Computed values

TaNbCo in Fmmm by r²SCAN => formation energy per atom -0.1 eV atom⁻¹
In₃GaTe₃Se in Cm, uniaxial [010] strain of -0.75% by r²SCAN => longest Se bond length in the first coordination shell 2.993 angstrom, mean transverse normal strain 0.260 %
Ni2In-type MnPtGa by BEEF-vdW => formation energy per atom -0.5 eV atom⁻¹
PbSi₂O₆ in P3̄1m, bands: hse06, direction: fastest, kelvin: 300, field: 100, length: 50 by ensemble Monte Carlo (on r2SCAN's valleys corrected by HSE06) => electron peak velocity v_peak 2.39 10⁷ cm/s, applied field needed to bring electrons to 90% of their highest drift velocity 240 kV/cm, relative decrease in electron velocity between the peak-velocity field and twice that field 11 %, electron v_d (100 kV/cm) 1.54 10⁷ cm/s, average electron energy at 100 kV/cm 0.070 eV, transient electron drift velocity averaged over the initial 50 nm at 100 kV/cm 1.45 10⁷ cm/s
BiSn₄Te₂Se in P2/m by r2SCAN+rVV10 => single-crystal elastic constant C44 35.7 GPa, single-crystal elastic constant C55 31.8 GPa, single-crystal elastic constant C66 24.6 GPa, single-crystal elastic constant C15 -12.8 GPa, single-crystal elastic constant C25 14.2 GPa, single-crystal elastic constant C35 0.3 GPa
CsAsTeO6 in P312 by r²SCAN => distance to the convex hull 0.0 meV/atom, cohesive energy 3.94 eV atom⁻¹, theoretical density 4.75 g/cm3, DFT+SOC formation energy -1.394 eV atom⁻¹
Be2CdZnSe2S2 in C2 by PET-MAD-S 1.6 (machine-learned potential) => softest optical mode frequency at q = 0 (negative if unstable) 93.27 cm-1
Pt2TiIn in Pmmn by r²SCAN => Pt 5d electron count per atom (filled states) 9.0, Pt 5d-band center vs. E_F (occupied states) -3.88 eV, Ti 3d electron count per atom (filled states) 2.8, Ti 3d-band center vs. E_F (occupied states) -2.47 eV, In 5s electron count per atom (filled states) 1.2, In 5s-band center vs. E_F (occupied states) -7.00 eV
(101̄) Y₆BSe₃S₂ surface in C2/m, Y termination above Y₄BSe₃S₂ by r²SCAN => surface relaxation Δz of the outer Y atoms (relative to the slab center, outward positive) -0.38 angstrom
Cs₂TlRhBr₆ in Fm3̄m by r2SCAN with spin–orbit coupling => spin splitting ΔE_VB 0.00 meV, coefficient α of the SOC-induced valence-band spin splitting 0.00 eV Å, conduction-band spin splitting Δ_c 0.00 meV, spin-splitting parameter α of the conduction band 0.00 eV Å
infinite-layer SrCuO₂, (100)-plane biaxial strain: -2.4% by r²SCAN => density of states N(E) averaged over approximately E_F ± 0.2 eV 0.174 states/eV per atom, avg. Fermi velocity v_F 6.876 10⁵ m/s, strain energy per atom 11.11 meV/atom, average of the two in-plane principal stresses (tension taken as positive) -5.913 GPa
Mg₂Pt₆B in P4/mmm by r²SCAN => plasma frequency 3.67 eV, rms band velocity at the Fermi level 4.08 ×10⁵ m/s, figure of merit ρ_0λ 16.8 ×10⁻¹⁶ Ω m², minimum unscreened plasma frequency 3.46 eV, largest intraband plasma frequency 4.04 eV, ρλ product along the best axis 15.2 ×10⁻¹⁶ Ω m²